Simulation summary

[r²SCAN+rVV10] ScSb3S6 (C2/m): volume of the conventional unit cell (Z = 4) = 954.4 Å³
[MACE-MPA-0 (machine-learned potential)] AlBiO3 (#8): unit cell volume (10 atoms) = 125.2 Å³
[Stillinger-Weber (force field)] Zn3CdSe4 (P-43m): unit cell volume (8 atoms) = 191.2 Å³
[DFT (r2SCAN)] MnCo2 (P-3m1): unit-cell volume = 69.78 Å³, number of atoms in the cell = 6
[DFT (r2SCAN)] SrRhNiBiSb (P4/nmm): volume of the conventional unit cell = 222.3 Å³, number of formula units Z = 2
[DFT-PBEsol] AgK2SbBr6 (#225): volume of the conventional unit cell = 1334 Å³, number of formula units Z = 4
[DFT (r2SCAN)] NiAs-type PtBi (P63/mmc): unit cell volume (4 atoms) = 92.95 Å³, volume per atom = 23.24 Å³
[DFT (r2SCAN)] AcRa5 (#65): unit cell volume (Z = 2) = 787.1 Å³
[DFT (r2SCAN)] AuCuSr2O4 (#12): unit cell volume (Z = 2) = 241.5 Å³
[DFT-PBE] strontium thioaluminate (#66): cell volume V (28 atoms) = 674.2 Å³, volume per atom = 24.08 Å³
[SCAN] B2 PtSc (#221): unit-cell volume (Z = 1) = 34.70 Å³
[DFT (r2SCAN)] BaCa2P2O8 (#148): volume of the conventional unit cell (hexagonal axes) = 489.5 Å³, number of formula units Z = 3
[HSEsol] CuBi8Ca8K7Cl48 (#1): volume of the unit cell = 2285 Å³, number of atoms in the cell = 72
[DFT (r2SCAN)] SmKS2 (#166): conventional cell volume (hexagonal axes) = 325.1 Å³, number of formula units Z = 3
[DFT (r2SCAN)] Zr2Hf3Si4 (#14): unit-cell volume (18 atoms) = 323.5 Å³
[r²SCAN+D3(BJ)-ATM] Hg5SSe4 (#82): volume of the conventional unit cell = 569.0 Å³, number of atoms in the cell = 20, volume per atom = 28.45 Å³
[SCAN] SiSn (#119): unit cell volume = 85.83 Å³, number of atoms in the cell = 4
[DFT-PBEsol] Nb2As2P (Cm): unit cell volume (Z = 4) = 355.5 Å³, volume per atom = 17.77 Å³
[r²SCAN+rVV10] Bi4Ca3Sr2 (#14): unit cell volume (18 atoms) = 604.1 Å³
[DFT (r2SCAN)] V2La3O7 (#139) (remark: not the ground state): unit cell volume (24 atoms) = 311.6 Å³
[DFT-PBEsol] LuYO3 (#161): conventional cell volume (hexagonal axes) = 414.6 Å³, number of formula units Z = 6
[DFT (r2SCAN)] VTiSr2O6 (#123): cell volume (Z = 1) = 116.8 Å³
[DFT (r2SCAN)] Bi5Ca2 (#127): conventional cell volume (Z = 2) = 447.9 Å³, volume per atom = 31.99 Å³
[PET-OMAD-S (machine-learned potential)] CdZrH6 (R-3m): unit cell volume (hexagonal axes, 24 atoms) = 176.6 Å³